Crystal  Space group  Method  Result
B4N3P  Cm  DFT-PBEsol  volume of the conventional unit cell 115.6 Å³; number of atoms in the cell 16
BaV2MoO8  C2/m  r2SCAN+U  volume of the conventional unit cell (24 atoms) 386.2 Å³
La2IrCu3  Fmmm  DFT (r2SCAN)  volume of the conventional unit cell 1001 Å³; number of formula units Z 8
monoclinic Ba3Sr3P3ICl2  #8  DFT-PBEsol  volume of the conventional unit cell (Z = 2) 794.1 Å³
MgZnAg2  Fm-3m  WC  volume of the conventional unit cell 260.9 Å³; number of formula units Z 4
Mg2BrCl3  Cm  PBE+D3(BJ)  volume of the conventional unit cell 279.0 Å³; number of atoms in the cell 12; volume per atom 23.25 Å³
Mn4GaAl5  C2/m  DFT (r2SCAN)  volume of the conventional unit cell (20 atoms) 302.6 Å³
orthorhombic Gd2Co2Al  #71  DFT (r2SCAN)  volume of the conventional unit cell (10 atoms) 192.1 Å³
NaSrSb  P63/mmc  DFT (LDA)  volume of the conventional unit cell (6 atoms) 178.8 Å³
monoclinic GeSiO4  #4  DFT-PBEsol  volume of the conventional unit cell 175.1 Å³; number of formula units Z 2
orthorhombic ScSCl  #59  r2SCAN+D3(BJ)  volume of the conventional unit cell 137.6 Å³; number of formula units Z 2
rhombohedral Bi2Se3  R-3m  optB86b-vdW  volume of the conventional unit cell (hexagonal axes) 435.0 Å³; number of atoms in the cell 15; volume per atom 29.00 Å³